Simulation summary

AgOSc3 [#221]
functional: r²SCAN
V/N: 16.9 Å^3/atom